According to HSE06 hybrid DFT, Al$_4$As$_4$GaP in Imm2 has a polycrystalline longitudinal sound velocity of 6.087 km s⁻¹, a polycrystalline shear wave velocity of 3.506 km s⁻¹ and an elastic Debye temperature θ$_D$ of 411.1 K.
At the GGA-PBEsol level, Cu$_2$GeSnY$_2$ in P3m1 shows a polycrystalline longitudinal sound velocity of 4.959 km s⁻¹, a polycrystalline shear wave velocity of 2.917 km s⁻¹ and an elastic Debye temperature θ$_D$ of 357.4 K.
According to GGA-PBEsol, BaSr2CaS4 in Cmmm has a polycrystalline longitudinal sound velocity of 5.082 km s⁻¹, a polycrystalline shear wave velocity of 2.958 km s⁻¹ and an elastic Debye temperature θ$_D$ of 326.9 K.
According to MACE-MPA-0 (machine-learned potential), TiFeIrGa in F-43m has a polycrystalline longitudinal sound velocity of 5.298 km s⁻¹, a polycrystalline shear wave velocity of 2.779 km s⁻¹ and an elastic Debye temperature θ$_D$ of 387.7 K.
According to GGA-PBEsol, Cl$_2$Cu$_2$I$_2$Zn in Cmm2 has a polycrystalline longitudinal sound velocity of 3.134 km s⁻¹, a polycrystalline shear wave velocity of 1.643 km s⁻¹ and an elastic Debye temperature θ$_D$ of 186.2 K.
According to MACE-MPA-0 (machine-learned potential), Al$_3$MgO in Pm$\bar{3}$m (remark: doubtful: the cell is unstable against strain in DFT) has a polycrystalline longitudinal sound velocity of 9.769 km s⁻¹, a polycrystalline shear wave velocity of 2.150 km s⁻¹ and an elastic Debye temperature θ$_D$ of 297.2 K.
According to PET-MAD-S 1.6 (machine-learned potential), HgRb$_2$Se in Fm$\bar{3}$m has a polycrystalline longitudinal sound velocity of 2.230 km s⁻¹, a polycrystalline shear wave velocity of 1.243 km s⁻¹ and an elastic Debye temperature θ$_D$ of 125.4 K.
At the PET-OMAD-S (machine-learned potential) level, PbPtZr in F$\bar{4}$3m shows a polycrystalline longitudinal sound velocity of 4.057 km s⁻¹, a polycrystalline shear wave velocity of 2.114 km s⁻¹ and an elastic Debye temperature θ$_D$ of 251.2 K.
At the PET-MAD-S 1.6 (machine-learned potential) level, Pb$_3$S$_4$Sn in Pm$\bar{3}$m shows a polycrystalline longitudinal sound velocity of 3.703 km s⁻¹, a polycrystalline shear wave velocity of 2.020 km s⁻¹ and an elastic Debye temperature θ$_D$ of 225.6 K.
According to DFT-LDA, Co$_4$Pt$_5$Zn in P4/mmm has a polycrystalline longitudinal sound velocity of 5.052 km s⁻¹, a polycrystalline shear wave velocity of 2.684 km s⁻¹ and an elastic Debye temperature θ$_D$ of 381.7 K.
According to MACE-MPA-0 (machine-learned potential), Co2FeAl in I4/mmm has a polycrystalline longitudinal sound velocity of 7.024 km s⁻¹, a polycrystalline shear wave velocity of 3.745 km s⁻¹ and an elastic Debye temperature θ$_D$ of 548.7 K.
According to GGA-PBEsol, HfNbSi in Ima2 has a polycrystalline longitudinal sound velocity of 5.823 km s⁻¹, a polycrystalline shear wave velocity of 3.478 km s⁻¹ and an elastic Debye temperature θ$_D$ of 445.9 K.
At the SevenNet-l3i5 (machine-learned potential) level, Br$_6$Cs$_2$Ta in Fm$\bar{3}$m shows a polycrystalline longitudinal sound velocity of 1.727 km s⁻¹, a polycrystalline shear wave velocity of 0.868 km s⁻¹ and an elastic Debye temperature θ$_D$ of 85.83 K.
At the PET-OMat-S (machine-learned potential) level, LaNiBi in F-43m shows a polycrystalline longitudinal sound velocity of 3.625 km s⁻¹, a polycrystalline shear wave velocity of 2.049 km s⁻¹ and an elastic Debye temperature θ$_D$ of 230.6 K.
According to PET-MAD-S 1.6 (machine-learned potential), Au$_2$CaSr in Fm$\bar{3}$m has a polycrystalline longitudinal sound velocity of 2.986 km s⁻¹, a polycrystalline shear wave velocity of 1.588 km s⁻¹ and an elastic Debye temperature θ$_D$ of 179.1 K.
According to GFN1-xTB (tight binding), Ir$_7$Ti in Fm$\bar{3}$m has a polycrystalline longitudinal sound velocity of 4.374 km s⁻¹, a polycrystalline shear wave velocity of 2.627 km s⁻¹ and an elastic Debye temperature θ$_D$ of 351.1 K.